Computed values

r2SCAN gives N2 Ta3 (R$\bar{3}$c) a unit-cell volume (hexagonal axes, Z = 6) of 368.1 Å³.
PET-OMat-S (machine-learned potential) predicts that MoGeSi (Cmcm) has a unit-cell volume of 173.3 Å³, a number of formula units Z of 4 and a volume per atom of 14.44 Å³.
LDA gives Os1 Pd1 Sc2 (P4/mmm) a unit-cell volume (Z = 1) of 64.93 Å³.
PBEsol gives Ag1 Cs2 F6 Sb1 (Fm$\bar{3}$m) a unit-cell volume (40 atoms) of 780.6 Å³ and a volume per atom of 19.52 Å³.